Calculated properties

Calculations on Pmn21 Cu2CdGeS4(010) on R-3m NaN3(11-20) with r2SCAN+rVV10 with HSE06 band edges yield a VBM of the film relative to the substrate of 1.17 eV and a CBM of the film relative to the substrate of -2.37 eV.

Calculations on C4H4CuO6 (P21212) with r2SCAN+rVV10 yield an electric field gradient Vzz at Cu of -17.7 ×10²¹ V/m², an asymmetry parameter of the electric field gradient at Cu of 0.17, a modulus of the copper nuclear quadrupole coupling e²Qq/h of 94.1 MHz and a highest-frequency Cu NQR line of 47.3 MHz.

Calculations on cubic TaFe4Ag (F-43m, cubic) with r2SCAN+SOC yield a tantalum orbital moment m_orb for S ∥ a of -0.068 μB, an iron orbital moment m_orb for S ∥ a of 0.060 μB and a silver orbital moment m_orb for S ∥ a of -0.005 μB.

With r2SCAN meta-GGA, we obtain for monoclinic NiIr5 (Cm, monoclinic) a V/N of 13.8 A^3/atom.

Calculations on RbAsF4 (P21) with r2SCAN meta-GGA yield an electron DOS effective mass of 4.8 m₀, a NC (300 K) of 2.6e+20 per cm³, an energy of the next conduction band above the lowest one of 0.10 eV, a mh* of 15 m₀, a mdh* of 26 m₀ and an effective density of states at the valence band edge at 300 K of 3.2e+21 per cm³.

With HSE06+SOC, we obtain for holes in RbPO3 (P21/c) (remark: The holes are so heavy that they may hop rather than move in bands, which the calculation assumes) a (S²σ/τ)_max at T = 600 K of 5.2 ×10¹⁰ W/(m K² s) and a (S²σ/τ)_max at T = 900 K of 4.7 ×10¹⁰ W/(m K² s).

With r2SCAN meta-GGA, we obtain for ZnTh6S4 (Cmcm) an intermediate principal plasma energy normalized to the largest of 0.67, a solar absorptivity of a planar surface of 36 %, a daylight transmittance at a film thickness of 10 nm of 37 %, a negative of the ratio of the real to the imaginary part of the permittivity at 633 nm of 0.73, a reflectance R at λ = 633 nm of 66 % and a reflectance difference between polarizations at 633 nm of 4 points.

Calculations on tetragonal RaFe2S4 (I4/m, tetragonal) with r2SCAN meta-GGA yield a net magnetic moment μ of 0.00 μB per atom.

Calculations on Ga (R-3m) (no spin) with r2SCAN meta-GGA yield a formation energy per atom of 0.05 eV/atom.

Calculations on Li on Zn's site in α-Zn2V2O7 (C2/c) (in the growth that favours it most) with r2SCAN with HSE06 band edges (remark: further charges may be stable) yield a defect formation energy ΔHD,q (q = +1, EF = EV) of 1.29 eV and a defect formation energy ΔHD,q (q = -1, EF = EV) of 2.71 eV.

With WC, we obtain for a neutral La-on-Au antisite defect in tetragonal LiLa2AuO2Te2 (P-4m2, tetragonal) (32-atom cell) a calculated maximum bandgap in the neighbourhood of the Fermi energy of 0.452 eV and a calculated occupied-unoccupied gap of 0.348 eV.

With r2SCAN meta-GGA, we obtain for tetragonal MgAu2 (I4/mmm, tetragonal) a total DOS at the Fermi energy calculated with SOC of 0.30 per eV per atom.

With HSE06+SOC, we obtain for monoclinic Re4Si7 (Cm, monoclinic) a smallest eigenvalue of the σ/τ tensor at zero doping and 300 K of 0.0073 ×10¹⁸ per Ω m s, a smallest eigenvalue of the σ/τ tensor at zero doping and 600 K of 0.30 ×10¹⁸ per Ω m s and a smallest eigenvalue of the σ/τ tensor at zero doping and 900 K of 1.4 ×10¹⁸ per Ω m s.

Calculations on a self-trapped hole in BiCdS2Br (C2/m) with r2SCAN meta-GGA (remark: no self-trapped carrier was found) yield a trapping energy of 0.00 eV.

Calculations on CaSF (I4/mmm) with r2SCAN meta-GGA yield an elastic stiffness constant C11 of 128 GPa, an elastic stiffness constant C12 of 38.1 GPa, an elastic stiffness constant C13 of 31.2 GPa, an elastic stiffness constant C33 of 140 GPa, an elastic stiffness constant C44 of 5.1 GPa and an elastic stiffness constant C66 of 40.7 GPa.

Calculations on rhombohedral BiSbAs2 (R3m, rhombohedral) with r2SCAN+rVV10 yield a V/N of 28.1 A^3/atom.

With r2SCAN meta-GGA, we obtain for orthorhombic HoCd3 (Cmcm, orthorhombic) a partial DOS of Ho 5d states at EF per eV and Ho atom of 1.01 and a partial DOS of Cd 4d states at EF per eV and Cd atom of 0.010.

With r2SCAN with HSE06 band edges, we obtain for a N dopant on an As site in monoclinic cobalt diarsenide (P21/c, monoclinic) (site 4e at 0.16 0.13 0.83, in the growth that favours it most) a defect formation energy with EF halfway between the VBM and CBM of 3.03 eV.

With r2SCAN+rVV10, we obtain for monoclinic C7H3KN2O6 (C2/c, monoclinic) an incompressibility of 18 GPa.

With HSE06 hybrid DFT, we obtain for PbN3I (P21/m) (remark: doubtful: this method may have relaxed the cell to another structure than the given one) a threshold energy for strong absorption (10 per micrometer) of 3.583 eV.

With r2SCAN+rVV10, we obtain for tetragonal Sr8P5I (I-4, tetragonal) an energy above the convex hull of 0.0 meV per atom, an atomization energy per atom of 3.88 eV/atom, a mass density of 3.99 g/cc and a ΔHf (incl. SOC) of -1.397 eV/atom.

With r2SCAN meta-GGA, we obtain for cubic RaSrMgMoO6 (F-43m, cubic) (remark: without LO-TO splitting) a top zone-centre optical mode of 786 cm^-1.

Calculations on monoclinic Tl2U2SnSe6 (C2/m, monoclinic) with r2SCAN+rVV10 yield an abs(m_spin) on U (SOC) of 1.89 μB.

With HSE06 hybrid DFT, we obtain for monoclinic BaPt(PO4)2 (C2/m, monoclinic) a calculated smallest direct gap of 3.73 eV, a bandgap calculated with spin–orbit coupling (SOC) of 3.53 eV and a calculated min. direct gap (incl. SOC) of 3.75 eV.

With r2SCAN meta-GGA, we obtain for monoclinic Zr8Co2N (C2/m, monoclinic) an elastic stiffness constant C44 of 48.5 GPa, an elastic stiffness constant C55 of 52.3 GPa, an elastic stiffness constant C66 of 55.4 GPa, an elastic stiffness constant C15 of -5.0 GPa, an elastic stiffness constant C25 of -18.8 GPa and an elastic stiffness constant C35 of 7.7 GPa.

Calculations on tetragonal BaIrInGe (P4/nmm, tetragonal) with r2SCAN meta-GGA yield a Bader volume averaged over Ba sites of 29.7 Å3, a Bader volume averaged over Ir sites of 21.5 Å3, a Bader volume averaged over In sites of 36.2 Å3 and a Bader volume averaged over Ge sites of 22.1 Å3.

Calculations on orthorhombic CsCuO (Pnma, orthorhombic) with HSE06 hybrid DFT yield a lattice thermal conductivity (LTC) along the highest-LTC direction, HSE06-BTE, 300 K of 1.75 W/(m K).

Calculations on monoclinic Rb3Ce2CrS6 (C2/m, monoclinic) with r2SCAN+rVV10 yield an energy above the convex hull of 76 meV per atom, an atomization energy per atom of 4.54 eV/atom and a mass density of 4.02 g/cc.

Calculations on tetragonal AuAg2Zn (I-4m2, tetragonal) with optB86b-vdW yield a formation energy per atom of -0.09 eV/atom.

Calculations on PtPS (P213) with r2SCAN meta-GGA yield a partial DOS of Pt 5d states at EF per eV and Pt atom of 0.39, a partial DOS of P 3p states at EF per eV and P atom of 0.17 and a partial DOS of S 3p states at EF per eV and S atom of 0.20.

Calculations on NiIrSi (F-43m) with r2SCAN meta-GGA yield a mass density of 11.50 g/cc, an energy above the lowest-energy combination of other phases of -10 meV per atom, an atomization energy per atom of 6.04 eV/atom and a Fermi-level density of states of 0.39 per eV per atom.

Calculations on rhombohedral Sr7LaTa6V2O24 (R3, rhombohedral) with r2SCAN meta-GGA yield a site magnetic moment (max.) of 1.96 μB, a volume magnetization μ0M of 0.00 T, an abs(P(EF)) of 0.00 % and a ferromagnetic stabilization energy relative to the lowest competing magnetic order of -42 meV per magnetic atom.